DFT results

trigonal NaLaCdF6 (P3) by HSE06 hybrid DFT => calculated smallest valence-to-conduction band separation at the same k-point 7.30 eV, ρ_calc 5.38 g/cm3, decomposition energy ΔE_d (compound minus competing phases) 19 meV/atom
2H-ZnS, -2% axial strain in the [0001] direction by DFT (PBEsol) => min. optical phonon freq. at Γ (imag. as negative) 65.38 1/cm, κ_l,avg (300 K) 40.99 W m-1 K-1, in-plane (⊥ c) lattice thermal conductivity at 300 K 41.34 W m-1 K-1, κ_L,c(300 K) 40.28 W m-1 K-1, isotopically pure lattice thermal conductivity κ_pure at 300 K, averaged over x, y and z 47.08 W m-1 K-1 [experiment: ZnS (cubic, F-43m): thermal conductivity = 27 W/(m K) (single crystal, undoped); unstrained ZnS (phase not stated): thermal conductivity = 0.27 W/(cm K) (300 K, pulse method); unstrained ZnS (wurtzite, P63mc): thermal conductivity = 27 W/(m K) (in the basal plane)]
rhombohedral NaTaO3 (R-3) by r2SCAN, of the electrons alone, at long wavelengths => refraction index 1.872, birefringence Δn 0.318
wolframite-type InTaO4(001) surface, 5.2 Å thin film by HSE06@PBE => calculated bandgap energy 4.51 eV
orthorhombic Ra2Rh5B4 (Fmmm) by r2SCAN meta-GGA => ρ_calc 9.79 g/cm3, decomposition energy ΔE_d (compound minus competing phases) 43 meV/atom, E_coh per atom 5.40 eV/atom, density of states at the Fermi energy 0.44 per eV per atom
monoclinic MnGe4Te5 (Cm) by r2SCAN meta-GGA => ρ_calc 6.05 g/cm3, decomposition energy ΔE_d (compound minus competing phases) 56 meV/atom, E_coh per atom 3.12 eV/atom
rhombohedral TiWMoC2 (R3m) by r2SCAN meta-GGA => DOS near E_F (about ±0.2 eV) 0.662 states/eV per atom, orientationally averaged unscreened plasma frequency 3.940 eV, in-plane Drude plasma frequency 3.725 eV, intraband plasma frequency ω_p (E ∥ c) 4.339 eV, ⟨ρλ⟩ (orientational average) 10.35 10⁻¹⁶ Ω m², ab-plane ρ × λ 11.75 10⁻¹⁶ Ω m²
hcp Re, -2.4% equibiaxial strain in (0001) by r2SCAN meta-GGA => min. optical phonon freq. at Γ (imag. as negative) 87.86 1/cm
trigonal Mg2WTe2Cl4 (P3m1) by r2SCAN+rVV10 with independent particles and HSE06's gap, at long wavelengths => independent-particle birefringence Δn in the long-wavelength limit 0.544, index of refraction n(λ → ∞) at the independent-particle level 2.63
BaMgZnCl6 (Pc) by r2SCAN+U, scaled to measurement => r2SCAN+U-derived photon energy of Mn(II) emission 1.92 eV
hexagonal LuZnGe (P6_3/mmc) by r2SCAN meta-GGA => calculated bandgap energy 0.00 eV
rhombohedral Ti3Ni7B2 (R-3m) by r2SCAN meta-GGA => net magnetic moment μ 0.31 μB per atom